Calculated properties

BaCrUO6 in C2
functional: hybrid DFT (HSE06)
largest sphere-integrated Cr moment magnitude: 1.65 Bohr magnetons